Computed values

Q: What does TM give for Pd2Ni2Pt4Zn [Imm2]?
A: The average DOS within approximately ±0.2 eV of the Fermi level is 0.965 states/eV per atom, the spin polarization near E_F is -29.04 % and the largest local magnetic moment (spin contribution) is 0.784 μB.

Q: What does r2SCAN+U give for Ca3Cu2NiP4O16 [P21]?
A: The volume magnetization μ_0M is 0.073 T.

Task: estimate the r²SCAN result for AlGaV3 [C2/m].
Answer: average V Bader charge 0.30 e, average Ga Bader charge -0.88 e and average Al Bader charge -0.02 e

Q: What does r2SCAN+rVV10 give for amorphous La50Nb50 oxide (remark: a learned potential made the glass)?
A: The ρ is 5.49 g/cc.

Q: What does r²SCAN give for TiRhZn [P-3m1]?
A: The Ti 3d PDOS at E_F (states/eV/Ti atom) is 0.59, the Rh 4d PDOS at E_F (states/eV/Rh atom) is 0.43 and the Zn 3d PDOS at E_F (states/eV/Zn atom) is 0.006.

Task: estimate the r²SCAN result for Zn4Ba4N [I4/mmm].
Answer: interband ε_2 at 0.5 eV 17, interband ε_2 at 0.75 eV 23, interband ε_2 at 1 eV 13, interband ε_2 at 1.25 eV 10, interband ε_2 at 1.5 eV 7.6 and interband ε_2 at 2 eV 5.3

Q: What does r²SCAN give for ZrNi4Sn [F-43m]?
A: The Sn 5p electron count per atom (filled states) is 3.1 and the barycentre of the filled part of the Sn 5p band referenced to the Fermi energy is -4.17 eV.

Task: estimate the r2SCAN+U result for Ni3Mn2TiP6O24 [P1].
Answer: formation energy -2.15 eV/atom